Calculated properties

crystal, symmetry, case, method, result
cadmium hexafluorozirconate, "Fm-3m, cubic", conduction electrons, HSE06 with spin–orbit coupling, thermopower at 300 K for a doping level of 1e+18 cm⁻³ -444 μV/K; thermopower at 300 K for a doping level of 1e+19 cm⁻³ -250 μV/K; thermopower at 300 K for a doping level of 1e+20 cm⁻³ -88 μV/K; thermopower at 300 K for a doping level of 1e+21 cm⁻³ -26 μV/K
Mg2HgTe3, Cc, "Li on Hg's site, in the growth that favours it most", r2SCAN+rVV10 with HSE06 band edges, defect formation energy at the valence band maximum (q = +1) 1.45 eV; defect formation energy at the valence band maximum (q = 0) 1.20 eV; defect formation energy at the valence band maximum (q = -1) 1.27 eV
CsAg2BiS3, "P21/c, monoclinic", -, r2SCAN+rVV10, ΔHf -0.59 eV atom⁻¹
monoclinic copper niobate, -, temp. 600 K, r2SCAN, ω at 50% κph accumulation 62 cm-1; ω at 90% κph accumulation 267 cm-1